DFT results

With RPBE, we obtain for Pt/Ir/Ru(0001) at −0.6% strain, 125 °C, 1 Pa a lowest exchange energy with the second layer of 0.77 eV and a barrier of OH + H of 0.26 eV.